Calculations on glassy Ge24Se38Sn11Te27 with r2SCAN+rVV10 (remark: a learned potential made the glass) yield a high-frequency dielectric constant of 11.2 and a static dielectric constant (electronic + ionic) of 25.1.
With r2SCAN, we obtain for orthorhombic Er2SrO4 (space group Pnma) (for T = 300 K) a v_median of heat carriers along the axis of smallest κ of 2.0 km/s and a κ-weighted median phonon lifetime for transport along the least conductive direction of 17 ps.
Calculations on orthorhombic Cd2SrO3 (space group Immm) with r2SCAN (remark: without LO-TO splitting) yield an ω_max(Γ) of 560 1/cm.
With r2SCAN with HSE06 band edges, we obtain for Sn on Bi's site in Bi2W2O9 (space group Pbcn) a zero-phonon line for hole capture in charge state -1 of 2.21 eV, a Franck-Condon shift dFC for capture of a hole by a center of charge -1 of 1.06 eV, a ⟨ħω⟩ (h⁺ capture, initial q = -1) of 53 meV, a lower limit on the Huang–Rhys factor for hole capture by a center of charge -1 of 20.2, a classical nonradiative hole-trapping barrier (defect charge -1 before capture) of 0.31 eV and a PL peak position for radiative hole capture by the -1 charge state of 1.15 eV.